Simulation summary

| Formula | Symmetry | Case | Functional | Remark | Result | observed |
|---|---|---|---|---|---|---|
| TaV2W3 | Amm2 | on the lattice of TaNb2W3 | DFT-PBEsol | - | near-Fermi-level density of states (DOS, window half-width ≈ 0.2 eV) 0.945 states/eV per atom; direction-averaged ρλ 7.733 10⁻¹⁶ Ω m² | - |
| Nb6NiCu | I4/mmm, #139 | - | WC | - | near-Fermi-level density of states (DOS, window half-width ≈ 0.2 eV) 1.078 states/eV per atom | - |
| Sr2AuZn | P21/m | -0.75% biaxial strain in the (001) plane | DFT-r2SCAN | - | near-Fermi-level density of states (DOS, window half-width ≈ 0.2 eV) 0.687 states/eV per atom; E_strained − E_unstrained 0.446 meV/atom; average in-plane stress (σ_xx + σ_yy)/2 (tensile > 0) -0.330 GPa | - |
| MnPt2Al | Cmmm, #65 | +3% (010) biaxial strain, out-of-plane dimension fixed | rVV10 | not the ground state | near-Fermi-level density of states (DOS, window half-width ≈ 0.2 eV) 0.474 states/eV per atom; Fermi velocity averaged over the Fermi surface 4.628 10⁵ m/s; spin polarisation near the Fermi level -0.39 %; maximum site-projected spin moment 3.916 μ_B; orbital magnetic moment μ_L of the most magnetic species 0.051 μ_B; E_strained − E_unstrained 27.68 meV/atom | - |
| Hf4WN4 | I4/m, #87 | under biaxial strain of +1.2% in the (100) plane | DFT-PBEsol | - | near-Fermi-level density of states (DOS, window half-width ≈ 0.2 eV) 0.189 states/eV per atom; E_strained − E_unstrained 5.815 meV/atom; average in-plane stress (σ_xx + σ_yy)/2 (tensile > 0) 6.429 GPa | - |
| Fe2OsB3 | R32, #155 | - | DFT-PBEsol | - | near-Fermi-level density of states (DOS, window half-width ≈ 0.2 eV) 0.384 states/eV per atom; G_Hill 184.8 GPa; aggregate Young's modulus Y (VRH) 466.6 GPa; elastic stiffness c11 514.9 GPa; elastic stiffness c12 202.3 GPa; elastic stiffness c13 210.5 GPa | - |
| Sr2Ag6Sn | P-3m1, #164 | (10-10)-oriented surface, 10.3 Å thick layer | DFT-r2SCAN | - | near-Fermi-level density of states (DOS, window half-width ≈ 0.2 eV) 0.423 states/eV per atom | - |
| Sn3Se4 | C2/m | - | DFT-HSE06 | - | near-Fermi-level density of states (DOS, window half-width ≈ 0.2 eV) 0.317 states/eV per atom | - |
| IrNiSi | P4_2/mmc, #131 | - | GAM | - | near-Fermi-level density of states (DOS, window half-width ≈ 0.2 eV) 0.425 states/eV per atom; G_Hill 89.30 GPa; aggregate Young's modulus Y (VRH) 234.8 GPa; elastic stiffness c11 309.8 GPa; elastic stiffness c12 186.0 GPa; elastic stiffness c13 128.1 GPa | - |
| CuNi2AuIn2 | Cmmm | - | SCAN+rVV10 | - | near-Fermi-level density of states (DOS, window half-width ≈ 0.2 eV) 0.594 states/eV per atom | - |
| WVC2 | Amm2 | - | DFT-HSE06 | - | near-Fermi-level density of states (DOS, window half-width ≈ 0.2 eV) 0.560 states/eV per atom | - |
| Mn2Fe5Pt3 | P2/m, #10 | - | DFT-r2SCAN | - | near-Fermi-level density of states (DOS, window half-width ≈ 0.2 eV) 0.543 states/eV per atom; spin polarisation near the Fermi level -31.81 %; maximum site-projected spin moment 3.356 μ_B | - |
| TiAgZnGa | Pmmm, #47 | - | MS-B86bl | - | near-Fermi-level density of states (DOS, window half-width ≈ 0.2 eV) 0.575 states/eV per atom; Fermi velocity averaged over the Fermi surface 4.334 10⁵ m/s | - |
| Ni4Ag5Cu | P4/mmm, #123 | - | DFT-r2SCAN | - | near-Fermi-level density of states (DOS, window half-width ≈ 0.2 eV) 0.892 states/eV per atom; spin polarisation near the Fermi level -62.17 %; maximum site-projected spin moment 0.469 μ_B | - |
| D03 Fe3Ga | Fm-3m, #225 | - | WC | - | near-Fermi-level density of states (DOS, window half-width ≈ 0.2 eV) 0.856 states/eV per atom; Fermi velocity averaged over the Fermi surface 2.519 10⁵ m/s; spin polarisation near the Fermi level -38.02 %; maximum site-projected spin moment 2.357 μ_B | ordered moment 1.5 μB (for Fe, 298 K, site A) |
| DyAgPb | P6_3mc, #186 | - | DFT-r2SCAN | - | near-Fermi-level density of states (DOS, window half-width ≈ 0.2 eV) 1.669 states/eV per atom; spin polarisation near the Fermi level -90.94 %; maximum site-projected spin moment 4.671 μ_B | - |